DFT results

According to r²SCAN, TlH2Br3 [C2/c] has a r2SCAN gap without SOC of 4.11 eV.
According to r²SCAN, W2MoSe2S4 [P-6m2] has a r2SCAN gap without SOC of 1.12 eV.
According to r²SCAN, C6H14ClNO6 [P21] has a r2SCAN gap without SOC of 5.84 eV.
At the r²SCAN level, Sr4Nb2O9 [P1] shows a r2SCAN gap without SOC of 3.66 eV.
At the r²SCAN level, Ba2Sc2O5 [C2/c] shows a r2SCAN gap without SOC of 3.85 eV.
At the r²SCAN level, IrPSe [Pca21] shows a r2SCAN gap without SOC of 1.57 eV.
According to r²SCAN, BaMg2P2 [I4/mmm] has a r2SCAN gap without SOC of 1.06 eV.
According to r²SCAN, K2SrCeO4 [P2/m] has a r2SCAN gap without SOC of 2.48 eV.
According to r²SCAN, Sn2PoS6 [P-31m] has a r2SCAN gap without SOC of 1.50 eV.